First-principles data

tetragonal Sr2Pd4As3 (I-4m2)
functional: anisotropic Eliashberg theory in PBEsol
Tc obtained by solving the anisotropic Eliashberg equations: 0.4 K